Calculated properties

With LAK, we obtain for InMn2Rh3 (P4/mmm) (remark: another spin order may be lower) a total magnetic moment per formula unit of 9.02 μB.
Calculations on TaNbC2 (P63/mmc, no. 194) with r²SCAN yield a net moment of 0.00 μB per formula unit.
With PBEsol, we obtain for Fe8Co7Ni (P4/mmm, no. 123) a net moment of 36.00 μB/formula unit.
Calculations on Na3ScCl6 (P63/mcm, no. 193) with r2SCAN+rVV10 yield a total magnetic moment of 0.00 μB per formula unit.